MgZn3O4 (space group Pmn21); DFT-r2SCAN; temperature coefficient of the conduction band edge at room temperature (fixed lattice) -0.20 meV/K; zero-point renormalization of the conduction band minimum at fixed lattice parameters -101 meV; CBM renormalization at room temperature without thermal expansion -134 meV
HgY2O4 (space group C2/m, no. 12); DFT-r2SCAN; mh* (14° from a*) 2.1 m_0; mh at 14° to [001] 3.9 m_0; hole effective mass along b 4.7 m_0